Computed values

YGaH6 (space group R-3m), -1% biaxial strain in the (0001) plane; HISS; volume: 8 Å³/atom
AcBeGe (space group P6₃/mmc); r2SCAN meta-GGA; volume: 23 Å³/atom
MnIr3Al2 (space group P4/mmm); r2SCAN meta-GGA; colour CIELAB (L*): 75; colour CIELAB (a*): -1; colour CIELAB (b*): 2; colour CIELAB (C*): 2
CMg₂SbSc (space group P4/mmm); r2SCAN meta-GGA; shear modulus: 73.5 GPa; Young's modulus: 173 GPa; Poisson ratio: 0.18; density: 4.26 g/cm³; hydrostatic bulk modulus: 88.5 GPa; universal anisotropy index: 0.04
In₂PtY₈ (space group C2/m); r2SCAN meta-GGA; field gradient Vzz (In): 8.25 ×10²¹ V/m²; field gradient's asymmetry (In): 0.14; quadrupole coupling size (In): 154 MHz; highest NQR line (In): 25.6 MHz
Pt₂Rh (space group Cmcm); r2SCAN meta-GGA; site moments (Rh): 0.95 μB
CuIrScTi (space group F-43m); r2SCAN meta-GGA; wavelength (dip in reflectance): 460 nm; reflectance (dip in reflectance): 31 %
CoRu₇ (space group P-6m2); r2SCAN meta-GGA; mean spins with what they induce (Co): 1.02 μB